Calculated properties

- zinc-blende ZnS (F-43m): Stillinger-Weber (force field) unit-cell volume 158.0 Å³, number of formula units Z 4